Crystal; Space group; Case; Functional; V/N [A^3/atom]
CaAgSeBr; R-3m; -; r²SCAN+rVV10; 26.3
LuInSe₂; R3m, no. 160; -; PET-OMAD-S (machine-learned potential); 26.1
YPtP; P-6m2; -; r2SCAN meta-GGA; 19.0
Ba₂Co₂Zn; R3̄m, no. 166; -; HSEsol; 30.5
Ag₇Zn₂; P6̄2m, no. 189; -; r2SCAN meta-GGA; 16.6
Pd₄Au₃Sn₂; C2/m, no. 12; -; r2SCAN meta-GGA; 17.0
MoWGe₄; Cmmm, no. 65; superlattice period 1 + 1; DFT (PBEsol); 14.9
Pt₉Si; Pmma, no. 51; -; r2SCAN meta-GGA; 15.3
Ba₂ScO₄; I4/mmm, no. 139; -; r2SCAN meta-GGA; 16.6
Sn₂Se₃Te; P3m1, no. 156; -; rVV10; 28.5
IrSF; P3m1, no. 156; at p = 2 GPa; vdW-DF-C09; 14.3
Bi₂SSe₂; R3m, no. 160; -; SevenNet-l3i5+D3(BJ) (machine-learned potential); 27.1